Calculated properties

crystal; symmetry; functional; result
K₂NiCl₄; P4/mmm; MS-B86bl; "unit cell volume 223.7 Å³; number of formula units Z 1; volume per atom 31.96 Å³"
Zn₄Ge₅P₆Te; F4̄3m; r²SCAN; unit cell volume (64 atoms) 1359 Å³
Zn3SSe2; Cmc21; Stillinger-Weber (force field); unit cell volume (Z = 4) 525.0 Å³
Ba₂Sr₃Ge₄; P2₁/c; r²SCAN; "unit cell volume 595.6 Å³; number of atoms in the cell 18; volume per atom 33.09 Å³"